First-principles data

| Compound | Symmetry | Functional | Result |
|---|---|---|---|
| Ba2HfTaO6 | Fm-3m | r2SCAN | cell volume 564.9 Å³; number of atoms in the cell 40 |
| Ag₇Te₃Se | Cm, no. 8 | r²SCAN+rVV10 | cell volume (22 atoms) 529.8 Å³; volume per atom 24.08 Å³ |
| SrIrZn | P-6m2 | HSE06 | cell volume 69.44 Å³; number of atoms in the cell 3 |
| shcherbinaite (vanadium pentoxide) | - | r2SCAN | cell volume 178.4 Å³; number of formula units Z 2; volume per atom 12.74 Å³ |
| cesium lead iodide | Cmcm, no. 63 | r2SCAN | cell volume (20 atoms) 939.4 Å³ |
| SiGeO₄ | I4̄, no. 82 | r²SCAN+D3(BJ) | cell volume 178.5 Å³; number of formula units Z 2 |
| A-gadolinium oxide | - | r²SCAN+rVV10 | cell volume 70.20 Å³; number of formula units Z 1 |
| zinc selenide | - | r²SCAN+D3(BJ) | cell volume (Z = 4) 177.9 Å³ |
| spinel cadmium indate | Fd3̄m, no. 227 | SevenNet-0+D3(BJ) (machine-learned potential) | cell volume (Z = 8) 796.8 Å³ |
| La₂Ni₄GaSi₃ | P4̄m2, no. 115 | r2SCAN | cell volume 163.6 Å³; number of atoms in the cell 10 |
| terbium phosphate | I4₁/amd, no. 141 | r2SCAN | cell volume (Z = 4) 289.4 Å³ |
| L12 FeNi₃ | Pm3̄m, no. 221 | r2SCAN | cell volume 43.40 Å³; number of formula units Z 1 |